Crystal & Space group & Theory & Result \\
\hline
AgInS2(103) [I-42d] on top of ZrSe3(001) [P2_1/m] & - & r²SCAN+rVV10 & work per unit area to separate the interface into two free surfaces 0.25 J m-2; shortest interatomic distance across the interface 2.25 Å; dipole-induced potential shift at the interface 0.99 eV \\
CuBeGaSe3 & Cm & DFT-r2SCAN & pressure coefficient of the band gap dE_g/dP 66.5 meV/GPa; computed dE_g/d ln V -4.82 eV; computed V(∂Eg^dir/∂V) -4.75 eV; inverse volume compressibility 72.4 GPa \\
ZrAu2Zn3 & P6/mmm, No. 191 & DFT-r2SCAN & real part of the relative permittivity at 633 nm -1.8; imaginary relative permittivity (2nk) at 633 nm 16 \\
Sc4CSe3 & I4/mmm, No. 139 & DFT-HSE06 & computed band gap Eg 0.00 eV \\